Calculated properties

## Ca7CrV8O16 (P1)
HSE06 results
total spin moment: 0.00 μB per formula unit